Calculated properties

crystal, symmetry, theory, result
Ni-Rh-Zn compound Ni5Rh6Zn, Immm, r2SCAN with spin–orbit coupling, MAE/V 2.86 MJ/m³; magneto-crystalline anisotropy energy E_MCA 0.25 meV per magnetic atom; anisotropy field 9.7 T; magnetic hardness parameter √(K/(μ₀M_s²)) 2.57; theoretical maximum energy product 108 kJ/m³; spin-only magnetisation 0.74 T
Pb3VBr8, R-3m, r2SCAN with spin–orbit coupling, MAE/V 0.022 MJ/m³; magneto-crystalline anisotropy energy E_MCA 0.056 meV per magnetic atom
CrPd6Au, P4/mmm, r2SCAN with spin–orbit coupling, MAE/V -0.93 MJ/m³; magneto-crystalline anisotropy energy E_MCA -0.71 meV per magnetic atom
Pt2MnSi, Cmcm, r2SCAN with spin–orbit coupling, MAE/V 3.03 MJ/m³; anisotropy field 9.3 T; magnetic hardness parameter √(K/(μ₀M_s²)) 2.38; theoretical maximum energy product 134 kJ/m³; spin-only magnetisation 0.82 T